Computed values

SrSbSe2F (#129) | r²SCAN+SOC (remark: The undoped crystal's own electrons and holes change the coefficient by 10 μV/K or more up to 10¹⁹ per cm³ at 300 K, up to 10¹⁹ at 600 K and up to 10²⁰ at 900 K, and the second set's often at heavier doping and lower temperature too. Those values, of which some even have their sign reversed, hang on the gap, and on giving electrons and holes the same relaxation time. r2SCAN usually makes a gap too narrow. HSE06 gives these bands a gap of 0.06 eV) | undoped Seebeck coefficient (a, 300 K): 21 μV/K | undoped Seebeck coefficient (a, 600 K): 1 μV/K | undoped Seebeck coefficient (a, 900 K): -34 μV/K | undoped Seebeck coefficient (c, 300 K): 15 μV/K
M'-lutetium tantalate | hybrid DFT (HSE06) | onset of strong absorption (10 per μm): 6.207 eV | reflectance at 589 nm: 12.38 % | refractive index at 589 nm: 2.086 | extinction coefficient at 589 nm: 0.000 | refractive index at 193 nm: 3.010 | extinction coefficient at 193 nm: 0.368
Pd2Si(0001) grown on Sb2Te(0001) | r²SCAN+rVV10 | work of separation: 1.18 J/m² | shortest distance across: 2.57 Å | contact potential: 0.33 eV
MgInF5 (#15) | DFT (r2SCAN) | energy of formation: -3.12 eV per atom
Fe2P2O7 (ferrous pyrophosphate) (#14), neutral native O interstitial (O_i), 44-atom supercell | r²SCAN0 (remark: doubtful) | theoretical widest gap near the Fermi level: 2.201 eV
CsCl-type cesium bromide | PBE0 | electronic permittivity: 2.80 [observed: electronic permittivity 2.87]
TaIrZn (P-62m), 193Ir Mössbauer spectrum | DFT (r2SCAN) | mean isomer shift against Ir metal: 0.81 mm/s
Ca3P4 (#43) | DFT (r2SCAN) | strongest Raman line: 335 cm-1 | strongest Raman line percent of area: 23 | strongest Raman line efficiency: 6500 ×10⁻⁹ per cm per sr | total Raman efficiency: 28000 ×10⁻⁹ per cm per sr | mean electronic permittivity: 9.52
Cs3Au3Sn2 (R-3m) | DFT (r2SCAN) | net moment: 0.00 μB per atom
Ga3P2N (#156) | PBEsol+D3(BJ) | volume: 16.7 Å³ per atom
Fe15Rh (#221) | DFT (r2SCAN) | absorption of a small sphere in water (400 to 700 nm): 15 μm²/μm³ | absorption of a small sphere in water (700 to 1350 nm): 6.1 μm²/μm³
Ca3Ag6Sn5 (#71) | Eliashberg theory (on r²SCAN's linear response, with PBEsol's spin-orbit correction) | Sommerfeld coefficient γ in r2SCAN, with any correction for spin-orbit coupling: 20.16 mJ/(mol K²) | superconducting temperature by anisotropic Eliashberg theory in r2SCAN, with any correction for spin-orbit coupling: 0.8 K | electron-phonon coupling λ in r2SCAN, with any correction for spin-orbit coupling: 0.52 | superconducting temperature by isotropic Eliashberg theory in r2SCAN, with any correction for spin-orbit coupling: 0.7 K | London penetration depth without defects in r2SCAN, with any correction for spin-orbit coupling: 60 nm | coherence length without defects in r2SCAN, with any correction for spin-orbit coupling: 737 nm